Crystal & Space group & System & Method & Transition level above valence band (+3/+2) [eV] & Transition level below conduction band (+3/+2) [eV] & Transition level above valence band (+2/+1) [eV] & Transition level below conduction band (+2/+1) [eV] & Transition level above valence band (+1/0) [eV] & Transition level below conduction band (+1/0) [eV] \\
\hline
Y$_3$AlO$_6$ & Cmc2$_1$ & point defect N$_\text{O}$, Wyck. 4a, frac. coords. 0 0.45 0.71 & DFT-HSE06 & 0.88 & 5.20 & 1.16 & 4.91 & 1.89 & 4.18 \\